* perovskite HoScO$_{3}$: r2SCAN, harmonic DFT (r2SCAN) vibrational entropy at T = 298 K 102.0 J/(mol K), r2SCAN frequency of the softest cell-doubling mode (imaginary shown as negative) 26 cm^-1, ω$_{max}$(Γ) (r2SCAN, no LO-TO splitting) 671 cm^-1, ⟨ω$_{ph}$⟩ (r2SCAN) 335 cm^-1, ZPVE (r²SCAN) 62.3 meV per atom, frequency of the most unstable phonon mode from r2SCAN (negative, or 0 if all modes are stable) 0 cm^-1
* Li$_{3}$AgBr$_{4}$ (Pm$\bar{3}$m): GGA-PBEsol (remark: doubtful) thermodynamic Grüneisen parameter γ$_{th}$ at 300 K 2.111, molar heat capacity at constant pressure and 300 K 206.00 J/(mol K)
* La$_{3}$Tl$_{4}$Ge (I4/mcm): PBEsol, quasi-harmonic to first order, at constant pressure, with the electrons' part, if any isobaric heat capacity C$_{p}$ at 300 K (PBEsol) 204.8 J/(mol K)
* Hf$_{3}$CuAu$_{2}$Al$_{3}$ (P$\bar{6}$2m), element: Au: PBEsol, harmonic, at constant volume PBEsol harmonic phonon heat capacity C$_{V}$ at 298 K 210.6 J/(mol K)
* BaGaGeH (P3m1): PET-OMAD-S (machine-learned potential) lowest zone-center optical phonon frequency (negative if imaginary) 97.23 cm^-1, mean coefficient of linear thermal expansion at T = 300 K 19.82 ×10⁻⁶ K⁻¹, basal-plane linear expansion coefficient α$_{⊥}$ at 300 K 8.120 ×10⁻⁶ K⁻¹, CTE ∥ c at 300 K 43.21 ×10⁻⁶ K⁻¹, thermodynamic Grüneisen parameter γ$_{th}$ at 300 K 1.647, molar heat capacity at constant pressure and 300 K 80.52 J/(mol K)
* HfPdAu$_{2}$ (Pmmn), element: Au: PBEsol, harmonic top-to-bottom frequency ratio of the lowest-lying gap in the PBEsol phonon spectrum (1 when there is no gap) 1, PBEsol zero-point energy 21.1 meV per atom, PBEsol vibrational entropy S$_{vib}$ at 298 K 166.4 J/(mol K), phonon band centre of the Au sublattice (DFT-PBEsol) 104 cm^-1, gold mean force constant ⟨F⟩ calculated with PBEsol 139 N/m, PBEsol rms displacement of Au along one axis at 0 K 0.0305 Å
* TlScS$_{2}$ (P6$_{3}$/mmc), element: Tl: r2SCAN+rVV10, harmonic r2SCAN first phonon gap ω$_{top}$/ω$_{bottom}$ (no gap = 1) 1, ZPVE (r²SCAN) 31.9 meV per atom, DFT (r2SCAN) vibrational entropy at T = 298 K 147.6 J/(mol K), harmonic heat capacity C$_{V}$ at 298 K (r2SCAN) 92.8 J/(mol K), centroid of the Tl-projected phonon DOS calculated with r2SCAN 41 cm^-1, one-dimensional root-mean-square displacement of thallium at 298 K from dispersion-corrected r2SCAN 0.175 Å
* Heusler LiPd2Ge (Fm-3m): LDA lowest zone-center optical phonon frequency (negative if imaginary) 132.9 cm^-1, mean coefficient of linear thermal expansion at T = 300 K 14.38 ×10⁻⁶ K⁻¹, thermodynamic Grüneisen parameter γ$_{th}$ at 300 K 2.316, molar heat capacity at constant pressure and 300 K 94.44 J/(mol K), standard entropy at 298.15 K 130.96 J/(mol K)
* B1 MgS: r2SCAN+rVV10, harmonic r2SCAN first phonon gap ω$_{top}$/ω$_{bottom}$ (no gap = 1) 1, ZPVE (r²SCAN) 43.0 meV per atom, DFT (r2SCAN) vibrational entropy at T = 298 K 49.4 J/(mol K); vs lab value: standard entropy 12.03 cal/(mol K) (298 K)
* CaPbS$_{2}$ (P4/mmm): GGA-PBE mean coefficient of linear thermal expansion at T = 300 K 17.34 ×10⁻⁶ K⁻¹, thermodynamic Grüneisen parameter γ$_{th}$ at 300 K 1.848, molar heat capacity at constant pressure and 300 K 98.08 J/(mol K), standard entropy at 298.15 K 150.52 J/(mol K)
* B20 MnSi, double counting: fixed, kelvin: 600: PBEsol+DMFT at 600 K with a fixed double counting, paramagnetic DMFT gap in the paramagnetic phase 0.0 eV, DMFT mass enhancement 1/Z 2.0, linear specific-heat coefficient γ (DMFT, per f.u.) 12.8 mJ/(mol K²), largest persistent on-site moment along one axis in the paramagnetic DMFT solution 0.8 μ_B, largest equal-time local moment along one axis in DMFT 2.04 μ_B; vs lab value: MnSi (P213): band gap 0 eV (a metal, no gap), Sommerfeld coefficient 36 mJ/(mol K²) (from C/T extrapolated to 0 K)
* K$_{4}$BaP$_{2}$ (R3m): PBEsol, quasi-harmonic to first order, at constant pressure, with the electrons' part, if any isobaric heat capacity C$_{p}$ at 300 K (PBEsol) 177.1 J/(mol K)
* Mg$_{3}$PbSe$_{4}$ (Pm$\bar{3}$m): PET-OMAD-S (machine-learned potential) mean coefficient of linear thermal expansion at T = 300 K 23.98 ×10⁻⁶ K⁻¹, thermodynamic Grüneisen parameter γ$_{th}$ at 300 K 2.218, molar heat capacity at constant pressure and 300 K 202.00 J/(mol K), standard entropy at 298.15 K 321.28 J/(mol K)
* CsRbP2H4 (Pm), element: Rb: PBEsol, harmonic top-to-bottom frequency ratio of the lowest-lying gap in the PBEsol phonon spectrum (1 when there is no gap) 1.22, PBEsol zero-point energy 104.8 meV per atom, PBEsol vibrational entropy S$_{vib}$ at 298 K 263.2 J/(mol K), PBEsol harmonic phonon heat capacity C$_{V}$ at 298 K 144.8 J/(mol K), phonon band centre of the Rb sublattice (DFT-PBEsol) 53 cm^-1, PBEsol rms displacement of Rb along one axis at 298 K 0.219 Å
* rock-salt PbTe (Fm-3m): GGA-PBEsol mean coefficient of linear thermal expansion at T = 300 K 18.87 ×10⁻⁶ K⁻¹, thermodynamic Grüneisen parameter γ$_{th}$ at 300 K 2.069, molar heat capacity at constant pressure and 300 K 51.10 J/(mol K), standard entropy at 298.15 K 109.24 J/(mol K); vs lab value: linear thermal expansion coefficient 19.8 10⁻⁶/K (cubic, 300 K), Grüneisen parameter 2.03 (rocksalt, temperature-independent value, diffraction), heat capacity 50.6 J/(mol K) (single crystal), standard entropy 110.1 J/(mol K) (298 K)
* LaRu$_{2}$In$_{2}$B (P4/mmm): a learned potential, harmonic, on a structure that the potential relaxed and DFT didn't upper-to-lower edge frequency ratio of the lowest phonon band gap (machine-learning potential, 1 if no gap) 1.16, MLIP zero-point energy E$_{ZPE}$ 38.3 meV per atom, vibrational entropy at 298 K from a machine-learning potential 190.2 J/(mol K)
* Sr$_{3}$WO$_{4}$F$_{4}$ (P$\bar{4}$3m): r2SCAN, harmonic r2SCAN first phonon gap ω$_{top}$/ω$_{bottom}$ (no gap = 1) 1.23, ZPVE (r²SCAN) 53.0 meV per atom, DFT (r2SCAN) vibrational entropy at T = 298 K 319 J/(mol K)
* K$_{3}$Au$_{3}$Bi$_{2}$ (R$\bar{3}$m): a learned potential, harmonic, at constant volume, on a structure that the potential relaxed and DFT didn't harmonic heat capacity at 298 K by a learned potential 196.0 J/(mol K)
* rock-salt SrTe (Fm-3m): LDA mean coefficient of linear thermal expansion at T = 300 K 14.16 ×10⁻⁶ K⁻¹, thermodynamic Grüneisen parameter γ$_{th}$ at 300 K 1.434, molar heat capacity at constant pressure and 300 K 49.74 J/(mol K), standard entropy at 298.15 K 89.56 J/(mol K)
* BaVO3 (P63/mmc), double counting: following, kelvin: 600: PBEsol+DMFT at 600 K minimum of the magnetic-ion character at the VBM and at the CBM (DMFT, 0 if gapless or if the gap is set by a wide band) 0.0 %, electronic heat capacity coefficient by DMFT 13.5 mJ/(mol K²)
* Ca$_{2}$Ni$_{3}$F$_{12}$ (R$\bar{3}$): PET-OMat, harmonic, at constant volume, on a structure that the potential relaxed and DFT didn't harmonic heat capacity at 298 K by a learned potential 357 J/(mol K)
* Mo$_{2}$PdAl$_{2}$B$_{2}$ (Cmmm): PBEsol, quasi-harmonic to first order, at constant pressure, with the electrons' part, if any isobaric heat capacity C$_{p}$ at 300 K (PBEsol) 143.5 J/(mol K)
* antifluorite K$_{2}$O: GGA-PBEsol mean coefficient of linear thermal expansion at T = 300 K 32.32 ×10⁻⁶ K⁻¹, thermodynamic Grüneisen parameter γ$_{th}$ at 300 K 1.646, molar heat capacity at constant pressure and 300 K 74.07 J/(mol K), standard entropy at 298.15 K 102.60 J/(mol K); vs lab value: heat capacity 77.4 J/(mol K) (298.15 K), standard entropy 94.14 J/(mol K) (298 K)
* ThTe (Pm-3m): PBEsol, harmonic top-to-bottom frequency ratio of the lowest-lying gap in the PBEsol phonon spectrum (1 when there is no gap) 1, PBEsol zero-point energy 19.4 meV per atom, PBEsol vibrational entropy S$_{vib}$ at 298 K 86.2 J/(mol K), PBEsol harmonic phonon heat capacity C$_{V}$ at 298 K 48.8 J/(mol K)
* YCuSb$_{2}$ (P4/nmm), element: Sb: a learned potential, harmonic, on a structure that the potential relaxed and DFT didn't upper-to-lower edge frequency ratio of the lowest phonon band gap (machine-learning potential, 1 if no gap) 1, MLIP zero-point energy E$_{ZPE}$ 23.0 meV per atom, vibrational entropy at 298 K from a machine-learning potential 160.4 J/(mol K), centroid of the Sb partial VDOS from a machine-learned force field (MLFF) 121 cm^-1, MLIP-predicted per-axis RMS thermal displacement of Sb atoms at 298 K 0.090 Å
* Na$_{3}$Y(BO$_{3}$)$_{2}$ (P2$_{1}$2$_{1}$2$_{1}$): PBEsol, quasi-harmonic to first order, at constant pressure, with the electrons' part, if any isobaric heat capacity C$_{p}$ at 300 K (PBEsol) 216 J/(mol K)
* LiAlSi2O6 (I-4): r2SCAN+D4, harmonic r2SCAN first phonon gap ω$_{top}$/ω$_{bottom}$ (no gap = 1) 1.09, ZPVE (r²SCAN) 97.4 meV per atom, DFT (r2SCAN) vibrational entropy at T = 298 K 134 J/(mol K), harmonic heat capacity C$_{V}$ at 298 K (r2SCAN) 154 J/(mol K); vs lab value: Li2Al2Si4O12 (spodumene, C2/c): heat capacity 76 cal/(mol K) (298 K); LiAlSi2O6 (α spodumene, C2/c): standard entropy 30.9 cal/(mol K) (298 K)
* WC-type MoC, at 5 gigapascals: GGA-PBEsol standard entropy at 298.15 K 25.64 J/(mol K); vs lab value: MoC (phase not stated) at ambient pressure: standard entropy 36.7 J/(mol K) (298.15 K)
* BaPd$_{2}$Si (Pmmn): r2SCAN, harmonic r2SCAN first phonon gap ω$_{top}$/ω$_{bottom}$ (no gap = 1) 1.23, ZPVE (r²SCAN) 26.9 meV per atom, DFT (r2SCAN) vibrational entropy at T = 298 K 155.6 J/(mol K)
* CuGeP2 (I-42d): PET-OMAD-S (machine-learned potential) lowest zone-center optical phonon frequency (negative if imaginary) 91.88 cm^-1, mean coefficient of linear thermal expansion at T = 300 K 4.576 ×10⁻⁶ K⁻¹, thermodynamic Grüneisen parameter γ$_{th}$ at 300 K 0.622, molar heat capacity at constant pressure and 300 K 88.72 J/(mol K), standard entropy at 298.15 K 112.48 J/(mol K)
* RbKPb$_{2}$O$_{3}$ (R32): a learned potential, harmonic, on a structure that the potential relaxed and DFT didn't upper-to-lower edge frequency ratio of the lowest phonon band gap (machine-learning potential, 1 if no gap) 1.56, MLIP zero-point energy E$_{ZPE}$ 35.9 meV per atom, vibrational entropy at 298 K from a machine-learning potential 257.6 J/(mol K)
* LiCaAuSn (F$\bar{4}$3m): PBEsol, harmonic top-to-bottom frequency ratio of the lowest-lying gap in the PBEsol phonon spectrum (1 when there is no gap) 1.27, PBEsol zero-point energy 29.3 meV per atom, PBEsol vibrational entropy S$_{vib}$ at 298 K 151.6 J/(mol K), PBEsol harmonic phonon heat capacity C$_{V}$ at 298 K 93.6 J/(mol K)